Calculated properties

According to r2SCAN+U, MnAl2TeO8 (Cmmm, no. 65) has an rms atomic displacement of manganese per Cartesian direction at 298 K of 0.049 Å, an rms atomic displacement of aluminum per Cartesian direction at 298 K of 0.058 Å, an rms atomic displacement of tellurium per Cartesian direction at 298 K of 0.044 Å and an rms atomic displacement of oxygen per Cartesian direction at 298 K of 0.064 Å.
According to DFT (r2SCAN), BiPdSbO6 (P312, no. 149) has an rms atomic displacement of bismuth per Cartesian direction at 298 K of 0.077 Å, an rms atomic displacement of palladium per Cartesian direction at 298 K of 0.060 Å, an rms atomic displacement of antimony per Cartesian direction at 298 K of 0.063 Å and an rms atomic displacement of oxygen per Cartesian direction at 298 K of 0.086 Å.
According to DFT (r2SCAN), olivine-type Mg2SiS4 has an rms atomic displacement of magnesium per Cartesian direction at 298 K of 0.105 Å, an rms atomic displacement of silicon per Cartesian direction at 298 K of 0.083 Å and an rms atomic displacement of sulfur per Cartesian direction at 298 K of 0.091 Å.
According to DFT (r2SCAN), Ag2Mg3F8 (C2/m, no. 12) has an rms atomic displacement of silver per Cartesian direction at 298 K of 0.128 Å, an rms atomic displacement of magnesium per Cartesian direction at 298 K of 0.104 Å and an rms atomic displacement of fluorine per Cartesian direction at 298 K of 0.119 Å.
At the DFT (r2SCAN) level, MnFe3Te4 (Cm, no. 8) shows an rms atomic displacement of manganese per Cartesian direction at 298 K of 0.115 Å, an rms atomic displacement of iron per Cartesian direction at 298 K of 0.129 Å and an rms atomic displacement of tellurium per Cartesian direction at 298 K of 0.122 Å.
According to DFT (r2SCAN), α-CdSO4 (Pmn21) has an rms atomic displacement of cadmium per Cartesian direction at 298 K of 0.115 Å, an rms atomic displacement of sulfur per Cartesian direction at 298 K of 0.092 Å and an rms atomic displacement of oxygen per Cartesian direction at 298 K of 0.121 Å.
According to DFT (r2SCAN), AuInS2 (R-3m, no. 166) has an rms atomic displacement of gold per Cartesian direction at 298 K of 0.140 Å, an rms atomic displacement of indium per Cartesian direction at 298 K of 0.117 Å and an rms atomic displacement of sulfur per Cartesian direction at 298 K of 0.108 Å.
According to r2SCAN+rVV10, CuHg2GaSe4 (I-42m, no. 121) has an rms atomic displacement of copper per Cartesian direction at 298 K of 0.146 Å, an rms atomic displacement of mercury per Cartesian direction at 298 K of 0.174 Å, an rms atomic displacement of gallium per Cartesian direction at 298 K of 0.114 Å and an rms atomic displacement of selenium per Cartesian direction at 298 K of 0.120 Å.
According to DFT (r2SCAN), Ba3TmRu2O9 (P63/mmc) has an rms atomic displacement of barium per Cartesian direction at 298 K of 0.088 Å, an rms atomic displacement of thulium per Cartesian direction at 298 K of 0.059 Å, an rms atomic displacement of ruthenium per Cartesian direction at 298 K of 0.056 Å and an rms atomic displacement of oxygen per Cartesian direction at 298 K of 0.092 Å.